DFT results

At the GGA-PBE level, Ni [Fm-3m] shows a unit cell volume (4 atoms) of 43.58 Å³ and a volume per atom of 10.89 Å³.
At the r2SCAN meta-GGA level, K1 Pt1 Sb1 [P2_13, #198] shows a volume of the unit cell of 357.4 Å³ and a number of atoms in the cell of 12.
According to PET-OMAD-S (machine-learned potential), 6H-zinc(II) sulfide has a cell volume of 230.7 Å³ and a number of atoms in the cell of 12.
According to r2SCAN meta-GGA, chromium(II,III) fluoride (Cr2F5) [P-1, #2] has a conventional cell volume (Z = 2) of 169.8 Å³.
At the GGA-PBEsol level, ordered In0.75Ga0.25As [P3m1, #156] shows a cell volume (8 atoms) of 214.8 Å³.
At the r2SCAN meta-GGA level, S2 Te1 Zn3 [R3m, #160] shows a conventional cell volume (hexagonal axes) of 404.2 Å³, a number of formula units Z of 3 and a volume per atom of 22.45 Å³.
At the GGA-PBEsol level, Cd2STe [P-4m2] shows a volume of the conventional unit cell of 117.2 Å³ and a number of atoms in the cell of 4.
At the r²SCAN+rVV10 level, Fe2 Hf1 Mn2 Si4 Zr1 [C222, #21] shows a unit cell volume of 283.2 Å³ and a number of formula units Z of 2.